Calculated properties

formula; symmetry; theory; result
CoAu₅; P4/mmm; OFR2; "unit-cell volume 97.13 Å³; number of atoms in the cell 6"
LuSc₂S₄; C2/m; r²SCAN; "cell volume V 293.5 Å³; number of atoms in the cell 14"
YUO₄; I4₁/amd; r²SCAN; "unit cell volume (24 atoms) 303.5 Å³; volume per atom 12.64 Å³"
ordered Ge₀.₂₅Sn₀.₇₅O₂; R3m; GGA-PBEsol; cell volume (hexagonal axes, 36 atoms) 958.2 Å³
RbMgPuTe₃; P2₁/m; r2SCAN+rVV10; "volume of the unit cell 454.6 Å³; number of formula units Z 2"
Li₂ScAg₂; C2/m; GGA-PBEsol; "unit-cell volume 167.0 Å³; number of atoms in the cell 10; volume per atom 16.70 Å³"
BaReF6; R-3m; HSE06; "cell volume V (hexagonal axes) 365.9 Å³; number of atoms in the cell 24"
TaWGe₂Si₂; C2/m; HISS; "unit-cell volume (12 atoms) 173.7 Å³; volume per atom 14.48 Å³"
Ba₄AsSBr₂; P2/m; r2SCAN+rVV10; cell volume V (Z = 1) 284.9 Å³
Be₂GeSiP₄; I4̄; r²SCAN; "conventional cell volume 273.3 Å³; number of formula units Z 2; volume per atom 17.08 Å³"
Nb₃Au; Pm3̄n; PET-OMat-S (machine-learned potential); volume of the conventional unit cell (Z = 2) 144.1 Å³
marcasite FeTe₂; Pnnm; GGA-PBE; unit cell volume (Z = 2) 128.1 Å³
B2 CoFe; Pm3̄m; r2SCAN+rVV10; "unit cell volume 22.64 Å³; number of formula units Z 1"
CsTiCl₄; Amm2; r2SCAN+U+rVV10; "volume of the unit cell 372.5 Å³; number of atoms in the cell 12; volume per atom 31.04 Å³"
SrScSb; P4/nmm; GGA-PBEsol; "unit cell volume 174.6 Å³; number of atoms in the cell 6"
wurtzite SiGe; P63mc; GFN1-xTB (tight binding); "unit cell volume 92.65 Å³; number of formula units Z 2; volume per atom 23.16 Å³"
Cu₂ZnSnSe₄; I4̄2m; HISS; "conventional cell volume 369.2 Å³; number of formula units Z 2"
BaLa₃Mg₁₀Si₆; I4mm; MACE-MPA-0 (machine-learned potential); "unit cell volume 940.2 Å³; number of formula units Z 2"
Al₅B₂P₂Sb₅; R3m; HSE06; "unit cell volume (hexagonal axes) 993.4 Å³; number of formula units Z 3"
CsPd₂H; Fd3̄m; r²SCAN; cell volume V (32 atoms) 603.8 Å³
La₂Pt₃Zn; P6₃/mmc; r²SCAN; conventional cell volume (Z = 2) 238.3 Å³
SnS; P63/mmc; rVV10; "conventional cell volume 104.0 Å³; number of formula units Z 2; volume per atom 26.00 Å³"
Y₂Au₂Al; Cmmm; r²SCAN; "cell volume 224.7 Å³; number of atoms in the cell 10"
Y₂ScAlN₄; R3̄m; GGA-PBEsol; "cell volume V (hexagonal axes) 288.0 Å³; number of formula units Z 3; volume per atom 12.00 Å³"